Calculated properties

When Pt$_8$Mn in I4/mmm is calculated with rev-vdW-DF2, the DOS within ~0.2 eV of E$_F$ is 1.238 states/eV per atom, the spin polarization near the Fermi level is 26.33 % and the maximum site-projected spin moment is 3.600 Bohr magnetons. When Al5N2As3 in R3m is calculated with HSE03, the DOS within ~0.2 eV of E$_F$ is 0.049 states/eV per atom. We ran PBEsol on AlTi$_3$Co$_4$ in Im$\bar{3}$m and found that its DOS within ~0.2 eV of E$_F$ is 0.867 states/eV per atom, its spin polarization near the Fermi level is 24.49 %, its G$_{Hill}$ is 73.67 GPa, its aggregate Young's modulus Y (VRH) is 195.1 GPa, its c$_{11}$ is 260.7 GPa and its c$_{12}$ is 147.0 GPa. We ran HSE06 on V$_2$Nb$_3$CN$_4$ in P3m1 and found that its DOS within ~0.2 eV of E$_F$ is 0.245 states/eV per atom.